DFT results

Crystal  Space group  Functional  Result
Ca-Au-In compound CaAuIn  Pnma  DFT-r2SCAN  cell volume (Z = 4) 286.3 Å³
gadolinium cobalt lead silicide GdCoPbSi2  Fmm2  DFT-PBEsol  unit cell volume 367.9 Å³; number of atoms in the cell 20